According to rSCAN, GaAlSe2 in I4/mcm has a unit cell volume of 378.3 Å³ and a number of formula units Z of 4.

At the GFN1-xTB (tight binding) level, GaAl₂As₃ in P3m1 shows a unit cell volume (Z = 1) of 134.6 Å³.